Task: estimate the r2SCAN+SOC result for Cd3CaTl4F12 in Im-3m.
Answer: spin-orbit-induced spin splitting in the valence band 0.00 meV, valence-band spin-splitting coefficient α 0.00 eV Å, energy separation of the spin-split conduction bands 0.00 meV and spin-splitting parameter α of the conduction band 0.00 eV Å

Task: estimate the r2SCAN+SOC result for CaTe2O5 in P2_1/c.
Answer: spin-orbit-induced spin splitting in the valence band 0.00 meV, valence-band spin-splitting coefficient α 0.00 eV Å, energy separation of the spin-split conduction bands 0.00 meV and spin-splitting parameter α of the conduction band 0.00 eV Å

Q: What does r2SCAN+SOC give for TlBr3 in R-3?
A: The spin-orbit-induced spin splitting in the valence band is 0.00 meV, the valence-band spin-splitting coefficient α is 0.00 eV Å, the energy separation of the spin-split conduction bands is 0.00 meV and the spin-splitting parameter α of the conduction band is 0.00 eV Å.

Q: What does r2SCAN+SOC give for SrBeZr2N4 in Cmcm?
A: The spin-orbit-induced spin splitting in the valence band is 0.00 meV, the valence-band spin-splitting coefficient α is 0.00 eV Å, the energy separation of the spin-split conduction bands is 0.00 meV and the spin-splitting parameter α of the conduction band is 0.00 eV Å.

Q: What does r2SCAN+SOC give for AgTaO3 in R-3?
A: The spin-orbit-induced spin splitting in the valence band is 0.00 meV, the valence-band spin-splitting coefficient α is 0.00 eV Å, the energy separation of the spin-split conduction bands is 0.00 meV and the spin-splitting parameter α of the conduction band is 0.00 eV Å.

Task: estimate the r2SCAN+SOC result for Au2MgO4 in I4_1/a.
Answer: spin-orbit-induced spin splitting in the valence band 0.00 meV, valence-band spin-splitting coefficient α 0.00 eV Å, energy separation of the spin-split conduction bands 0.00 meV and spin-splitting parameter α of the conduction band 0.00 eV Å

Task: estimate the r2SCAN+SOC result for In(OH)3 in R-3.
Answer: spin-orbit-induced spin splitting in the valence band 0.00 meV, valence-band spin-splitting coefficient α 0.00 eV Å, energy separation of the spin-split conduction bands 0.00 meV and spin-splitting parameter α of the conduction band 0.00 eV Å

Task: estimate the r2SCAN+SOC result for ZrCu2Ca2S5 in C2/m.
Answer: spin-orbit-induced spin splitting in the valence band 0.00 meV, valence-band spin-splitting coefficient α 0.00 eV Å, energy separation of the spin-split conduction bands 0.00 meV and spin-splitting parameter α of the conduction band 0.00 eV Å

Task: estimate the r2SCAN+SOC result for CsCO2N5 in C2/c.
Answer: spin-orbit-induced spin splitting in the valence band 0.00 meV, valence-band spin-splitting coefficient α 0.00 eV Å, energy separation of the spin-split conduction bands 0.00 meV and spin-splitting parameter α of the conduction band 0.00 eV Å

Q: What does r2SCAN+SOC give for MgCrO4·5H2O in P-1?
A: The spin-orbit-induced spin splitting in the valence band is 0.00 meV, the valence-band spin-splitting coefficient α is 0.00 eV Å, the energy separation of the spin-split conduction bands is 0.00 meV and the spin-splitting parameter α of the conduction band is 0.00 eV Å.

Q: What does r2SCAN+SOC give for SnInAgSe4 in Imma?
A: The spin-orbit-induced spin splitting in the valence band is 0.00 meV, the valence-band spin-splitting coefficient α is 0.00 eV Å, the energy separation of the spin-split conduction bands is 0.00 meV and the spin-splitting parameter α of the conduction band is 0.00 eV Å.

Q: What does r2SCAN+SOC give for NbYCa2O6 in C2/m?
A: The spin-orbit-induced spin splitting in the valence band is 0.00 meV, the valence-band spin-splitting coefficient α is 0.00 eV Å, the energy separation of the spin-split conduction bands is 0.00 meV and the spin-splitting parameter α of the conduction band is 0.00 eV Å.

Task: estimate the r2SCAN+SOC result for C17H13BF2N2O in P-1.
Answer: spin-orbit-induced spin splitting in the valence band 0.00 meV, valence-band spin-splitting coefficient α 0.00 eV Å, energy separation of the spin-split conduction bands 0.00 meV and spin-splitting parameter α of the conduction band 0.00 eV Å

Task: estimate the r2SCAN+SOC result for CsICl6 in C2/c.
Answer: spin-orbit-induced spin splitting in the valence band 0.00 meV, valence-band spin-splitting coefficient α 0.00 eV Å, energy separation of the spin-split conduction bands 0.00 meV and spin-splitting parameter α of the conduction band 0.00 eV Å

Task: estimate the r2SCAN+SOC result for Sr2GeSe3 in C2/c.
Answer: spin-orbit-induced spin splitting in the valence band 0.00 meV, valence-band spin-splitting coefficient α 0.00 eV Å, energy separation of the spin-split conduction bands 0.00 meV and spin-splitting parameter α of the conduction band 0.00 eV Å

Q: What does r2SCAN+SOC give for RuO4 in P-43n?
A: The spin-orbit-induced spin splitting in the valence band is 0.00 meV and the energy separation of the spin-split conduction bands is 0.00 meV.